Ca1 Mg2 Mn1 S4 (I4/mmm, No. 139); r²SCAN; average self-force constant of Ca 129 N/m; average self-force constant of Mg 56 N/m; average self-force constant of Mn 65 N/m; average self-force constant of S 101 N/m
AlGeO3 (P-31m); r²SCAN; average self-force constant of Al 340 N/m; average self-force constant of Ge 473 N/m; average self-force constant of O 291 N/m
AgInGeSe4 (I-4); r²SCAN+rVV10; average self-force constant of Ag 52 N/m; average self-force constant of In 140 N/m; average self-force constant of Ge 208 N/m; average self-force constant of Se 124 N/m
Al1 Ca1 In1 S4 (Cmcm, No. 63); r²SCAN; average self-force constant of Ca 88 N/m; average self-force constant of In 159 N/m; average self-force constant of Al 200 N/m; average self-force constant of S 130 N/m
Hf1 O6 Sc1 Ta1 (P4_2nm, No. 102); r²SCAN; average self-force constant of Sc 235 N/m; average self-force constant of Hf 344 N/m; average self-force constant of Ta 454 N/m; average self-force constant of O 218 N/m
Sn7 Te10 (R-3m, No. 166); r²SCAN+rVV10; average self-force constant of Sn 71 N/m; average self-force constant of Te 68 N/m
Al5 Bi3 O12 (Ia-3d, No. 230); r²SCAN; average self-force constant of Bi 187 N/m; average self-force constant of Al 351 N/m; average self-force constant of O 218 N/m
Br2 Cl1 N1 Y2 (C2/m, No. 12); r²SCAN+rVV10; average self-force constant of Y 184 N/m; average self-force constant of N 189 N/m; average self-force constant of Br 72 N/m; average self-force constant of Cl 81 N/m